formula & space group & method & unit cell volume (6 atoms) [Å³] \\
\hline
Nb2Co3Al & P4/mmm & r2SCAN meta-GGA & 77.86 \\